Computed values

We ran MACE-MPA-0 (machine-learned potential) on Cu4Al3GaO8 (space group P-3m1) and found that its unit cell volume is 169.3 Å³ and its number of formula units Z is 1.
We ran MACE-MPA-0 (machine-learned potential) on MgCd3Te4 (space group P-43m) and found that its unit cell volume is 290.5 Å³, its number of formula units Z is 1 and its volume per atom is 36.31 Å³.